Task: estimate the PBEsol result for Ag2Co2TeO6 (#12).
Answer: cell volume V (22 atoms) 296.2 Å³

Task: estimate the r2SCAN result for HfZrGe2 (#166).
Answer: cell volume V (hexagonal axes, 12 atoms) 241.9 Å³

Q: What does PBEsol give for AgAsO3 (#2)?
A: The cell volume V (10 atoms) is 120.8 Å³.

Q: What does GFN1-xTB (tight binding) give for GeSi2 (#156)?
A: The cell volume V (Z = 2) is 136.3 Å³.

Task: estimate the MACE-MPA-0 (machine-learned potential) result for magnesium peroxide (#63).
Answer: cell volume V (12 atoms) 129.0 Å³

Task: estimate the r2SCAN result for InGaAsSb (#25).
Answer: cell volume V 229.4 Å³, number of formula units Z 2 and volume per atom 28.68 Å³

Q: What does r2SCAN give for VGeO4 (#47)?
A: The cell volume V is 114.7 Å³ and the number of formula units Z is 2.

Task: estimate the SevenNet-0 (machine-learned potential) result for Ca2SO (#123).
Answer: cell volume V 76.94 Å³ and number of atoms in the cell 4

Q: What does r2SCAN give for Ti3Pd5 (#123)?
A: The cell volume V is 122.8 Å³ and the number of formula units Z is 1.

Q: What does PBEsol give for Cs2SCl4IBr (#107)?
A: The cell volume V is 563.5 Å³ and the number of atoms in the cell is 18.

Task: estimate the PBE result for HfSiO4 (F-43m).
Answer: cell volume V 552.7 Å³ and number of atoms in the cell 24

Q: What does PBEsol give for CaNi2Ga2 (#129)?
A: The cell volume V (Z = 2) is 161.7 Å³.

Q: What does r2SCAN+rVV10 give for Rb6AuBr2Cl3 (#12)?
A: The cell volume V (Z = 2) is 900.7 Å³.

Task: estimate the rev-vdW-DF2 result for Hf5S6Te4 (P3m1).
Answer: cell volume V 376.3 Å³ and number of atoms in the cell 15

Q: What does r2SCAN give for Rh3F4 (#146)?
A: The cell volume V (hexagonal axes, 126 atoms) is 1535 Å³ and the volume per atom is 12.18 Å³.

Q: What does PW91 give for GaBP2 (#156)?
A: The cell volume V is 65.12 Å³, the number of atoms in the cell is 4 and the volume per atom is 16.28 Å³.